Simulation summary

With DFT (r2SCAN), we obtain for Pa$_{4}$OsRh$_{3}$ in Pmm2, #25 a DOS at the Fermi level of 1.11 per eV per atom.